First-principles data

crystal	symmetry	theory	result
T′-phase Pr2CuO4	-	r²SCAN	mean phonon frequency (Pr) 148 cm-1; mean phonon frequency (Cu) 200 cm-1; mean phonon frequency (O) 375 cm-1
YCrO3	Pnma, #62	r2SCAN+U	mean phonon frequency (Y) 185 cm-1; mean phonon frequency (Cr) 328 cm-1; mean phonon frequency (O) 446 cm-1